Compound	Space group	Method	Calculated bandgap Eg for a single spin orientation [eV]
BiMn2Se4	Cmcm	HSE	1.66